Computed values

r2SCAN predicts that TiSn7O16 [Immm, #71] has an effective mass of electrons of 0.28 mₑ.